Calculated properties

Ag2IF·H2O (P21) | r²SCAN+rVV10 and r²SCAN | square of the largest thickness-shear coupling factor k: 0.7 % | largest effective e$_{31}$ of a substrate-clamped film: 0.08 C/m² | energy-harvesting figure of merit FOM_max: 0.1 GPa
Zr$_{2}$Ga on top of Si(001) | r2SCAN | interface energy per unit area: -0.34 J m-2
CrFe3Ni6 (P21/m) | r2SCAN | Fe–Ni nearest-neighbor distance: 2.46 Å | distance between nearest nickel atoms: 2.47 Å | Cr–Ni nearest-neighbor distance: 2.48 Å
Mg5Rh4Zn (P4/mmm) | r2SCAN | 4d orbital population per Rh atom (occupied states): 8.9 | E$_{F}$-referenced center of mass of the occupied Rh 4d partial DOS: -1.85 eV | 3d orbital population per Zn atom (occupied states): 10 | E$_{F}$-referenced center of mass of the occupied Zn 3d partial DOS: -7.66 eV
monoclinic BiSnBS$_{4}$ (P2$_{1}$, monoclinic), holes | r²SCAN with spin–orbit coupling | Seebeck coefficient at 900 K and a carrier concentration of 1e+18 cm⁻³: 682 μV K⁻¹ | Seebeck coefficient at 900 K and a carrier concentration of 1e+19 cm⁻³: 485 μV K⁻¹ | Seebeck coefficient at 900 K and a carrier concentration of 1e+20 cm⁻³: 288 μV K⁻¹ | Seebeck coefficient at 900 K and a carrier concentration of 1e+21 cm⁻³: 102 μV K⁻¹
rhombohedral SiB$_{3}$N$_{4}$ (R-3m, rhombohedral) | r2SCAN | E$_{f}$: -1.2 eV per atom
monoclinic Ge$_{3}$SeS$_{2}$ (P2$_{1}$/m, monoclinic), temperature: 300 K | r²SCAN+rVV10 | κ$_{L}$ along a in a single 100 nm grain: 0.74 W/m·K | intragrain lattice thermal conductivity along b for a grain size of 100 nm: 4.0 W/m·K | c-axis κ$_{ph}$ within one 100 nm crystallite: 0.58 W/m·K
Y2HfPt2 (P4/mbm) | r2SCAN | absorption cross section per unit volume of a small sphere in water from 400 to 700 nm: 19 μm²/μm³ | absorption cross section per unit volume of a small sphere in water from 700 to 1350 nm: 5.6 μm²/μm³
rhombohedral Cs$_{2}$B$_{12}$Br$_{12}$ (R-3, rhombohedral) | r²SCAN+rVV10 | energy above the ground-state hull: 0.0 meV per atom | cohesive energy per atom: 4.42 eV per atom | crystallographic density D$_{x}$: 3.47 g/cc
MgPd5 (P-62m), on the lattice of RuPd5 | PBEsol | electronic density of states near the Fermi level (within about 0.2 eV): 1.224 states/eV per atom
monoclinic Y$_{3}$Re$_{2}$O$_{10}$ (C2/m, monoclinic) | r2SCAN | electron effective mass along b: 4.0 m_e | electron effective mass at 10° from the normal to the bc plane: 4.7 m_e | electron mass 10° off the c-axis: 14 m_e
rhombohedral BaCaSe$_{2}$O$_{6}$ (R-3, rhombohedral) | SevenNet-0+D3(BJ) (machine-learned potential) | bulk modulus B$_{0}$: 52 GPa
Zr3GeO8 (I-42m), Al on Ge's site | HSE06 | (+/−) level relative to the valence band maximum: 1.03 eV | (+/−) level's depth below the conduction band minimum: 4.69 eV
orthorhombic GeS2 (Fdd2), Sb on Ge's site, site 16b at 0.12 0.11 0.27 | r²SCAN+rVV10 with HSE06 band edges | E$_{ZPL}$ (electron capture, initial charge +1): 1.83 eV | d$_{FC}$ (electron capture, initial charge state +1): 0.70 eV | mean phonon energy ħω for electron capture at q = +1: 29 meV | classical barrier height E$_{b}$ for radiationless electron capture at defect charge +1: 0.45 eV | PL peak position for radiative electron capture by the +1 charge state: 1.13 eV | emission FWHM at 300 K for electron capture in charge state +1: 0.47 eV
Cs4Pu3Si4O17 (P1) | r²SCAN+U | volume per atom: 18 Å³ per atom
tetragonal Ra$_{2}$PoF$_{2}$ (I4/mmm, tetragonal) | r²SCAN+rVV10 | in-plane electron effective mass m*$_{ab}$: 0.20 m_e | electron effective mass along the c axis: 0.23 m_e
tetragonal Ti$_{3}$TaCN$_{3}$ (P4/mmm, tetragonal) | SevenNet-l3i5 (machine-learned potential) | lowest zone-center optical phonon frequency (negative if imaginary): 131.5 cm^-1
NbGe$_{2}$(10-10) deposited on TiSi(210) | r²SCAN+rVV10 | work of separation: 2.58 J m-2 | minimum atom–atom distance between film and substrate: 2.40 Å | work function difference (NbGe$_{2}$ minus TiSi): -0.693 eV
FrRb2Ag3As2 (R-3m) | MS0 | volume per atom: 32 Å³ per atom
cubic Laves phase ScCo$_{2}$ | LAK | spin moment of scandium: 0.46 μ_B | spin moment of cobalt: 1.92 μ_B
F-43m CdS(110) on Imma NiFe2O4(100) [spinel (110)] | r²SCAN+rVV10 | work of separation: 1.22 J m-2 | minimum atom–atom distance between film and substrate: 2.32 Å | interfacial dipole shift: -0.17 eV
ZrSiTe contact to ZrS$_{2}$ monolayer | r²SCAN+rVV10 | ideal work of separation (unrelaxed): 0.260 J m-2 | height of the monolayer above the substrate surface: 3.44 Å | work function Φ of the contact: 4.90 eV | vacuum level shift on adding the 2D layer: 0.433 eV
monoclinic Ag$_{2}$Sc$_{2}$GeO$_{6}$ (C2/m, monoclinic), temperature: 600 K | r2SCAN | median mean free path Λ of thermal energy carriers: 15 nm | median group velocity v$_{g}$ of the heat carriers: 3.8 km s⁻¹ | median relaxation time τ of the heat carriers: 3.8 ps
orthorhombic RuOBrCl (Imm2, orthorhombic) | r²SCAN+rVV10 | calculated band gap: 0.8 eV